First-principles data

crystal & space group & theory & result \\
\hline
Li2HgSn & F-43m & PET-OMAD-S (machine-learned potential) & volume of the conventional unit cell 303.3 Å³; number of atoms in the cell 16 \\
CsNdCdTe$_3$ & Cmcm & r²SCAN & volume of the conventional unit cell 958.6 Å³; number of atoms in the cell 24 \\
HfSeN2S & I-4m2 & PET-OMat-S (machine-learned potential) & volume of the conventional unit cell 158.6 Å³; number of formula units Z 2 \\
Rh2IrCu3 & Amm2 & GGA-PBEsol & volume of the conventional unit cell (Z = 2) 152.2 Å³; volume per atom 12.68 Å³ \\
CoPS & P2$_1$3 & HSE & volume of the conventional unit cell (Z = 4) 155.8 Å³ \\
TaWC$_2$ & P4/mmm & optB86b-vdW & volume of the conventional unit cell 43.10 Å³; number of atoms in the cell 4 \\
ZrSSe & C2/m & PBE+D3(BJ) & volume of the conventional unit cell 277.8 Å³; number of atoms in the cell 12; volume per atom 23.15 Å³ \\
C4H8N10O8 & P-1 & r2SCAN+D4 & volume of the conventional unit cell (30 atoms) 284.4 Å³ \\
AgZnIn & P3m1 & BEEF-vdW & volume of the conventional unit cell 62.33 Å³; number of formula units Z 1 \\
Fe3Co9Si4 & Pm-3m & r²SCAN & volume of the conventional unit cell 173.1 Å³; number of atoms in the cell 16 \\
CeCoSi$_3$ & I4mm & r²SCAN & volume of the conventional unit cell (10 atoms) 160.3 Å³ \\
AlSiAsTe & F-43m & HSE & volume of the conventional unit cell (Z = 16) 3055 Å³ \\
ScWAs$_3$ & Cmc2$_1$ & r2SCAN+rVV10 & volume of the conventional unit cell (Z = 4) 365.4 Å³ \\
KPbF$_3$ & Pmmn & DFT-LDA & volume of the conventional unit cell 184.6 Å³; number of atoms in the cell 10; volume per atom 18.46 Å³ \\
GaTaC2 & P63mc & GGA-PBE & volume of the conventional unit cell (8 atoms) 108.1 Å³ \\
InGaSe2 & P63mc & PBE+D3(BJ) & volume of the conventional unit cell 215.3 Å³; number of formula units Z 2 \\